First-principles data

With DFT-PBEsol, we obtain for rhombohedral TlRb₂KCl₆ [R3̄] a unit cell volume (hexagonal axes) of 968.7 Å³ and a number of atoms in the cell of 30. With optPBE-vdW, we obtain for orthorhombic distrontium cuprate (Sr₂CuO₃) [Immm] a unit cell volume (12 atoms) of 179.8 Å³ and a volume per atom of 14.98 Å³. Calculations on cubic dirhodium phosphide (Rh₂P) [Fm3̄m] with DFT-r2SCAN yield a conventional cell volume of 167.0 Å³, a number of formula units Z of 4 and a volume per atom of 13.92 Å³. Calculations on tetragonal AlPtCoTi [P4₂22] with DFT-HSE06 yield a unit-cell volume of 218.9 Å³ and a number of atoms in the cell of 16.